Crystal & Space group & Method & Result \\
\hline
TaNb2MoS8 & P-6m2 & rev-vdW-DF2 & unit cell volume 228.0 Å³; number of atoms in the cell 12; volume per atom 19.00 Å³ \\
tetragonal AgTeCl$_{5}$F & I4mm & DFT-r2SCAN & unit-cell volume (16 atoms) 481.5 Å³ \\
SnMn4Se2Te3 & I-4m2 & DFT-PBEsol & unit cell volume 587.1 Å³; number of atoms in the cell 20 \\
trigonal TlGa$_{4}$AlSb$_{6}$ (thallium gallium aluminum antimonide) & P3m1 & rev-vdW-DF2 & unit-cell volume (Z = 1) 370.1 Å³; volume per atom 30.84 Å³ \\
monoclinic TaPtGe (tantalum platinum germanide) & P2$_{1}$/m & DFT-r2SCAN & cell volume V 97.12 Å³; number of formula units Z 2; volume per atom 16.19 Å³ \\
orthorhombic ZnTh$_{6}$S$_{4}$ (zinc thorium sulfide) & Cmcm & DFT-r2SCAN & cell volume 1125 Å³; number of atoms in the cell 44; volume per atom 25.57 Å³ \\
orthorhombic RuSiAsP & Pmc2$_{1}$ & DFT-r2SCAN & conventional cell volume 262.2 Å³; number of atoms in the cell 16 \\
tetragonal TiNbO$_{4}$ (titanium niobium oxide) & I$\bar{4}$m2 & DFT-PBE & unit-cell volume 150.8 Å³; number of atoms in the cell 12 \\
orthorhombic Cs$_{2}$KOsO$_{6}$ (cesium potassium osmium oxide) & Imm2 & DFT-r2SCAN & volume of the unit cell 372.0 Å³; number of atoms in the cell 20; volume per atom 18.60 Å³ \\
tetragonal Nb-Ru compound Nb$_{3}$Ru & P4/mmm & DFT-r2SCAN & unit cell volume 66.84 Å³; number of atoms in the cell 4 \\
trigonal Gd-Ni-Pb compound Gd$_{3}$Ni$_{2}$Pb & P$\bar{3}$m1 & DFT-r2SCAN & unit cell volume (6 atoms) 143.7 Å³; volume per atom 23.95 Å³ \\
ScNi2B2C & I4/mmm & DFT-r2SCAN & volume of the unit cell 120.0 Å³; number of formula units Z 2 \\
K2Ag4O3 & Imma & DFT-r2SCAN & cell volume V 751.3 Å³; number of atoms in the cell 36 \\
tetragonal Sc-Ru-Sn compound ScRu$_{4}$Sn$_{6}$ & I$\bar{4}$2m & DFT-r2SCAN & unit cell volume 455.2 Å³; number of atoms in the cell 22 \\
tetragonal Au$_{2}$CuZrTe$_{4}$ (gold copper zirconium telluride) & I$\bar{4}$2m & DFT-PBEsol & unit cell volume 471.7 Å³; number of formula units Z 2 \\
cubic Hf-Ni-Pd-Zn compound HfNiPdZn & F$\bar{4}$3m & DFT-r2SCAN & unit cell volume (Z = 4) 238.1 Å³ \\
monoclinic Zr-Ti-Ir compound ZrTi$_{4}$Ir & C2/m & DFT-PBEsol & conventional cell volume (Z = 2) 200.1 Å³ \\
BaTbMn2O5 & P4/nmm & PBE+U & unit cell volume (18 atoms) 245.2 Å³ \\
tetragonal KNaHCl & I$\bar{4}$m2 & DFT-PBE & unit-cell volume 394.5 Å³; number of atoms in the cell 16; volume per atom 24.65 Å³ \\
half-Heusler ZnLiP & - & BLYP & unit cell volume (Z = 4) 200.4 Å³; volume per atom 16.70 Å³ \\
rhombohedral Rb$_{2}$SrTe$_{2}$O$_{6}$ & R$\bar{3}$m & DFT-r2SCAN & conventional cell volume (hexagonal axes) 681.4 Å³; number of formula units Z 3; volume per atom 20.65 Å³ \\
monoclinic SrY$_{2}$F$_{8}$ (strontium yttrium fluoride) & C2 & DFT-r2SCAN & volume of the conventional unit cell 284.3 Å³; number of formula units Z 2 \\
HgSnBi2 & P42/mmc & DFT-r2SCAN & volume of the conventional unit cell 461.5 Å³; number of atoms in the cell 16 \\
monoclinic W$_{4}$MoN$_{5}$ (tungsten molybdenum nitride) & Cm & DFT-PBE & unit cell volume 207.1 Å³; number of formula units Z 2 \\
monoclinic CsRbBr$_{4}$ (cesium rubidium bromide) & C2/m & PET-OMat-S+D3(BJ) (machine-learned potential) & unit cell volume 1048 Å³; number of formula units Z 4; volume per atom 43.66 Å³ \\
monoclinic Sc$_{5}$Hf$_{2}$N$_{7}$ (scandium hafnium nitride) & C2/m & DFT-r2SCAN & volume of the conventional unit cell 318.9 Å³; number of formula units Z 2 \\
orthorhombic AuS$_{2}$I & C222$_{1}$ & HSE06+D3 & unit-cell volume (16 atoms) 473.8 Å³ \\
tetragonal V$_{2}$S$_{5}$ (vanadium sulfide) & I4/mmm & DFT-PBE & cell volume (Z = 2) 412.5 Å³ \\
tetragonal BaPbW$_{2}$O$_{8}$ (barium lead tungsten oxide) & I$\bar{4}$ & r²SCAN+rVV10 & unit-cell volume 375.1 Å³; number of atoms in the cell 24 \\
rhombohedral Pd-Au-Sn compound Pd$_{3}$AuSn$_{6}$ & R$\bar{3}$m & HSEsol & unit cell volume (hexagonal axes) 642.8 Å³; number of formula units Z 3 \\
tetragonal Ir-Cu-Pt compound IrCuPt$_{4}$ & I422 & DFT-PBEsol & unit cell volume 179.9 Å³; number of atoms in the cell 12; volume per atom 14.99 Å³ \\
GaS & R3m & r²SCAN+D4 & cell volume (hexagonal axes, 12 atoms) 259.0 Å³ \\